MoTe2 containing 10^16.48 Zr atoms/cm³, grown at 800 °C and anion richness 0.35 (0 = anion-poor, 1 = anion-rich)
functional: VASP (PBEsol)
remark: in holes, at the solubility limit
log10 doping limit (cm⁻³): 19.06